Au2CdF8 (I4/m) was studied in DD-r2SCANH with spin-orbit coupling, where its smallest vertical gap relative to the band gap Eg, both from DD-r2SCANH equals 0.15 eV. Within r2SCAN, TiRhPd2 (P4/mmm) is found to have a net magnetization of 0.00 μB per atom. N3TaZr (C2/m) was studied in r2SCAN, where its optical dielectric constant equals 9.97, its min. optical phonon freq. equals -144 1/cm, its highest optical phonon frequency for q → 0 including the nonanalytic term equals 709 1/cm, its largest principal refractive index equals 3.26 and its largest principal value of Z*(Zr) equals 11.11 e. Within r2SCAN, Mn5NNa5P4 (C2/m) is found to have a density ρ of 3.25 g/cm^3, a ΔE vs. competing phases of 36 meV per atom and an E_coh per atom of 3.28 eV atom⁻¹.